First-principles data

tetragonal Fe3PtCo2 (#123) by PET-OMat-S (machine-learned potential) → cell volume V 73.89 Å³, number of atoms in the cell 6
hexagonal K3Ta3O6(BO3)2 (#189) by r2SCAN → cell volume 262.0 Å³, number of atoms in the cell 20, volume per atom 13.10 Å³
trigonal GaBP2 (#164) by PET-OMat-S (machine-learned potential) (remark: doubtful: it relaxed to a cell whose proportions differ from the given one's by over 8%) → unit cell volume (8 atoms) 121.3 Å³
Pd3Si (Pnma) by PET-MAD (a learned potential that was trained on r2SCAN), at its own relaxed structure and not DFT's → unit cell volume 233.9 Å³, number of atoms in the cell 16